crystal & symmetry & method & energy above hull [meV/atom] & cohesive energy [eV/atom] & density [g/cm³] & formation energy with spin-orbit coupling [eV/atom] \\
\hline
C$_{8}$H$_{7}$IO & Cc & r2SCAN+rVV10 & 192 & 4.94 & 2.16 & -0.094 \\